Computed values

* Ti-Ni-Zn compound Ti₃Ni₄Zn in R3̄m, rhombohedral, (0001) surface plane, a half-occupied layer of Zn termination above Ni: r2SCAN meta-GGA shift of the outer Zn atoms toward the vacuum, relative to the slab midplane -0.24 Å
* Nb-V-Al compound NbVAl₂ in P4/mmm, tetragonal: r2SCAN meta-GGA electric field gradient Vzz at Nb 5.83 ×10²¹ V/m², Nb quadrupolar asymmetry parameter ηQ 0.00, absolute value of the nuclear quadrupole coupling constant of niobium 45.1 MHz, highest zero-field quadrupole resonance frequency of the Nb nuclei 7.52 MHz, electric field gradient Vzz at V 2.69 ×10²¹ V/m², V quadrupolar asymmetry parameter ηQ 0.00